At the r²SCAN level, tetragonal WNi4Pt5 in No. 123 shows a states at the Fermi level per eV per atom of its element (W 5d) of 0.80, a states at the Fermi level per eV per atom of its element (Ni 3d) of 1.27 and a states at the Fermi level per eV per atom of its element (Pt 5d) of 0.53.

At the r²SCAN level, orthorhombic Nb3AuC in No. 63 shows a volume of 15.6 Å³/atom.

According to r²SCAN, tetragonal Ta2Cu in No. 139 has a volume of 15.9 Å³/atom.

According to r²SCAN, Pd5Cu4In in P4/mmm has a bulk modulus of 165 GPa.